First-principles data

crystal & space group & theory & bulk modulus under hydrostatic pressure [GPa] \\
\hline
V₃CrZn₄Mg₂₄O₃₂ & Fmmm & r2SCAN+U, under hydrostatic pressure & 172 \\